| Formula | Symmetry | Method | Result |
|---|---|---|---|
| tetragonal MoNbO4 | P-421m | LDA | volume of the conventional unit cell 132.9 Å³; number of formula units Z 2 |
| orthorhombic Mo3Rh4Co | Cmm2 | GGA-PBEsol | volume of the conventional unit cell 220.7 Å³; number of formula units Z 2 |
| wurtzite SiGe | P63mc | revPBE | volume of the conventional unit cell (4 atoms) 91.14 Å³ |
| tetragonal PbLa2Te4 | I-42d | r2SCAN+rVV10 | volume of the conventional unit cell (Z = 4) 917.0 Å³ |
| hexagonal VP (vanadium monophosphide) | P-6m2 | rMS-RPBEl | volume of the conventional unit cell (Z = 1) 26.47 Å³ |
| trigonal Mg3Cd3Se5S | P31m | MACE-MPA-0 (machine-learned potential) | volume of the conventional unit cell (12 atoms) 337.1 Å³ |
| orthorhombic BaPbSn2O6 | Amm2 | AM05 | volume of the conventional unit cell (Z = 2) 279.1 Å³ |
| ScInGa2N4 | C2/m | PET-OMat-S (machine-learned potential) | volume of the conventional unit cell 176.6 Å³; number of atoms in the cell 16 |
| orthorhombic TiO2 (titania) | Pnma | GGA-PBEsol | volume of the conventional unit cell 199.0 Å³; number of atoms in the cell 12 |
| tetragonal FeRhPtCu | P4mm | r²SCAN | volume of the conventional unit cell (4 atoms) 53.48 Å³ |
| pyrite iron disulphide | Pa-3 | HSE | volume of the conventional unit cell (12 atoms) 159.4 Å³; volume per atom 13.28 Å³ |
| TaVC2 | Pmmn | GGA-PBEsol | volume of the conventional unit cell 79.69 Å³; number of formula units Z 2 |
| tetragonal MoIr3Al2 | P4/mmm | r²SCAN | volume of the conventional unit cell 83.08 Å³; number of formula units Z 1 |
| triclinic C17H14O3S | P-1 | r2SCAN+rVV10 | volume of the conventional unit cell 690.2 Å³; number of atoms in the cell 70; volume per atom 9.860 Å³ |
| trigonal Re2SSe3 | P-3m1 | PBE+D3(BJ) | volume of the conventional unit cell 220.3 Å³; number of atoms in the cell 12 |
| orthorhombic WTi3Si4 | Pmm2 | r²SCAN | volume of the conventional unit cell (8 atoms) 117.8 Å³ |
| Sr2OI2 | Ibam | PBE+D3 | volume of the conventional unit cell 620.0 Å³; number of atoms in the cell 20 |
| monoclinic Sn2SH2 | C2/m | LDA | volume of the conventional unit cell (20 atoms) 349.5 Å³; volume per atom 17.47 Å³ |
| tetragonal CdO (cadmium(II) oxide) | P42/mnm | r²SCAN | volume of the conventional unit cell 135.8 Å³; number of formula units Z 4 |
| triclinic C8H14ClGaN6S2 | P-1 | r2SCAN+rVV10 | volume of the conventional unit cell 665.6 Å³; number of atoms in the cell 64; volume per atom 10.40 Å³ |
| wurtzite indium(III) arsenide | P63mc | r2SCAN+rVV10 | volume of the conventional unit cell (Z = 2) 112.8 Å³; volume per atom 28.19 Å³ |
| CaC2-type lanthanum carbide | - | PET-OMat-S (machine-learned potential) | volume of the conventional unit cell (6 atoms) 102.6 Å³ |
| TiAgAl5 | P4/mmm | EAM (force field) | volume of the conventional unit cell 129.4 Å³; number of formula units Z 1; volume per atom 18.48 Å³ |
| Cs2Sn2Se2S3 | C2/c | r2SCAN+rVV10 | volume of the conventional unit cell 1117 Å³; number of formula units Z 4 |
| AcAg3F8 | Cm | r²SCAN | volume of the conventional unit cell (24 atoms) 404.2 Å³ |
| B2 RuTa | Pm-3m | GGA-PBEsol | volume of the conventional unit cell (2 atoms) 31.00 Å³ |
| orthorhombic HfV3O8 | Pmm2 | GGA-PBE | volume of the conventional unit cell (Z = 1) 150.7 Å³; volume per atom 12.56 Å³ |
| CaAuC2 | Amm2 | r²SCAN | volume of the conventional unit cell (8 atoms) 119.8 Å³; volume per atom 14.97 Å³ |
| Ta3Ni2 | I4/mmm | HSE | volume of the conventional unit cell (Z = 2) 151.0 Å³ |
| cubic Ra2LuMoO6 | Fm-3m | r2SCAN+D3(BJ) | volume of the conventional unit cell 588.8 Å³; number of atoms in the cell 40; volume per atom 14.72 Å³ |
| tetragonal K2BeGeTe4 | I-4 | GGA-PBEsol | volume of the conventional unit cell 522.6 Å³; number of formula units Z 2; volume per atom 32.67 Å³ |
| rhombohedral Zr6AlC | R-3 | r2SCAN+D3(BJ) | volume of the conventional unit cell (hexagonal axes, Z = 3) 482.9 Å³ |